Simulation summary

Calculations on InAlO$_3$ (space group R3m, No. 160) (at p = 12 GPa) with TASK yield a computed band gap of 4.31 eV. With HSEsol, we obtain for RuRh (space group P4/mmm) a computed band gap of 0.00 eV.